r²SCAN predicts that orthorhombic LiAlSi₂S₆ (No. 43) has a cell volume (Z = 8) of 1792 Å³ and a volume per atom of 22.40 Å³.
r²SCAN gives monoclinic LaIn₂BiSe₄ (No. 10) a unit cell volume (8 atoms) of 244.7 Å³.
SevenNet-l3i5+D3(BJ) (machine-learned potential) gives trigonal ZnSc₂GeO₆ (No. 164) a volume of the unit cell (10 atoms) of 120.5 Å³.
PBE+D3 predicts that trigonal ordered In₀.₅Al₀.₅P₀.₅As₀.₅ (No. 156) has a unit cell volume of 98.07 Å³, a number of atoms in the cell of 4 and a volume per atom of 24.52 Å³.
r²SCAN gives Al2O3 (P21/m) a volume of the unit cell (Z = 6) of 307.2 Å³.
r²SCAN gives cubic K₂HoPuO₆ (No. 225) a cell volume of 604.8 Å³ and a number of formula units Z of 4.
r²SCAN gives orthorhombic Sr₂MgIr₂ (No. 71) a cell volume of 239.7 Å³ and a number of formula units Z of 2.
r²SCAN predicts that orthorhombic Ba₅Pd₂AlO₁₁ (No. 62) has a unit-cell volume (76 atoms) of 1201 Å³.
GGA-PBEsol predicts that NbTaMo2 (Fm-3m) has a unit cell volume (16 atoms) of 260.3 Å³ and a volume per atom of 16.27 Å³.
MACE-MPA-0 (machine-learned potential) predicts that rhombohedral Y₂Ga₃N₅ (No. 166) has a volume of the unit cell (hexagonal axes, 30 atoms) of 350.7 Å³.
r²SCAN predicts that monoclinic AgAlSiTe₂Se₂ (No. 5) has a unit cell volume (14 atoms) of 392.2 Å³.
GGA-PBEsol gives Cd2Hg3S3Se2 (Imm2) a unit cell volume of 528.7 Å³ and a number of formula units Z of 2.
GGA-PBEsol predicts that tetragonal Cr₂Zn (No. 139) (remark: not the ground state; doubtful) has a volume of the unit cell of 72.22 Å³, a number of formula units Z of 2 and a volume per atom of 12.04 Å³.
r²SCAN+U gives monoclinic YNiNbO₅ (No. 15) a volume of the conventional unit cell of 741.8 Å³ and a number of formula units Z of 8.
HISS gives orthorhombic ordered Ba₀.₅Sr₀.₅PtGe₃ (No. 38) a conventional cell volume of 415.3 Å³ and a number of atoms in the cell of 20.
r²SCAN predicts that tetragonal Zr₅MoZn₄ (No. 123) has a unit cell volume (10 atoms) of 185.2 Å³ and a volume per atom of 18.52 Å³.